1. Cu$_2$Al$_2$Se$_3$S (C2): r²SCAN bulk over shear modulus 2.29, longitudinal sound speed 5.16 km/s, transverse sound speed 2.71 km/s, mean sound speed 3.03 km/s, Debye temperature 328 K, minimum lattice thermal conductivity 0.78 W/(m K)
2. ScAgIn (P63/mmc): r²SCAN (remark: metallic, and in good metals electrons carry most of the heat) bulk over shear modulus 1.99, longitudinal sound speed 4.37 km/s, transverse sound speed 2.39 km/s, mean sound speed 2.67 km/s, Debye temperature 290 K, minimum lattice thermal conductivity 0.68 W/(m K)
3. CeAuSn (P6$_3$mc): r²SCAN bulk over shear modulus 1.82, longitudinal sound speed 3.67 km/s, transverse sound speed 2.06 km/s, mean sound speed 2.30 km/s, Debye temperature 233 K, minimum lattice thermal conductivity 0.50 W/(m K)
4. HfZr$_2$Ni$_2$Pd$_2$As$_4$ (Pm): r²SCAN (remark: metallic, and in good metals electrons carry most of the heat) bulk over shear modulus 2.23, longitudinal sound speed 5.04 km/s, transverse sound speed 2.67 km/s, mean sound speed 2.98 km/s, Debye temperature 345 K, minimum lattice thermal conductivity 0.87 W/(m K)
5. Sr2RhTiO6 (Fm-3m, no. 225): r²SCAN (remark: metallic, and in good metals electrons carry most of the heat) bulk over shear modulus 1.83, longitudinal sound speed 7.46 km/s, transverse sound speed 4.19 km/s, mean sound speed 4.66 km/s, Debye temperature 607 K, minimum lattice thermal conductivity 1.7 W/(m K)
6. Ca$_2$Au$_3$Ga (Pmm2): r²SCAN (remark: metallic, and in good metals electrons carry most of the heat) bulk over shear modulus 3.11, longitudinal sound speed 3.14 km/s, transverse sound speed 1.49 km/s, mean sound speed 1.67 km/s, Debye temperature 177 K, minimum lattice thermal conductivity 0.43 W/(m K)
7. GdLuO3 (Pnma): r²SCAN bulk over shear modulus 2.16, longitudinal sound speed 5.30 km/s, transverse sound speed 2.84 km/s, mean sound speed 3.17 km/s, Debye temperature 394 K, minimum lattice thermal conductivity 1.1 W/(m K)
8. WRh5Ga4 (P4/mmm): r²SCAN (remark: metallic, and in good metals electrons carry most of the heat) bulk over shear modulus 2.50, longitudinal sound speed 5.48 km/s, transverse sound speed 2.80 km/s, mean sound speed 3.14 km/s, Debye temperature 390 K, minimum lattice thermal conductivity 1.1 W/(m K)
9. HfCuSn$_2$ (P4/nmm): r²SCAN (remark: metallic, and in good metals electrons carry most of the heat) bulk over shear modulus 2.46, longitudinal sound speed 4.01 km/s, transverse sound speed 2.06 km/s, mean sound speed 2.31 km/s, Debye temperature 254 K, minimum lattice thermal conductivity 0.62 W/(m K)
10. C$_{16}$H$_8$O$_8$Th (C2/c): r2SCAN+rVV10 bulk over shear modulus 2.77, longitudinal sound speed 4.20 km/s, transverse sound speed 2.07 km/s, mean sound speed 2.33 km/s, Debye temperature 294 K, minimum lattice thermal conductivity 0.83 W/(m K)
11. CsNiCl3-type cesium cadmium bromide: r2SCAN+rVV10 bulk over shear modulus 3.36, longitudinal sound speed 2.28 km/s, transverse sound speed 1.05 km/s, mean sound speed 1.19 km/s, Debye temperature 110 K, minimum lattice thermal conductivity 0.23 W/(m K)
12. MgNi$_2$H$_3$ (Cmce): r²SCAN (remark: metallic, and in good metals electrons carry most of the heat) bulk over shear modulus 2.02, longitudinal sound speed 6.33 km/s, transverse sound speed 3.46 km/s, mean sound speed 3.86 km/s, Debye temperature 585 K, minimum lattice thermal conductivity 1.9 W/(m K)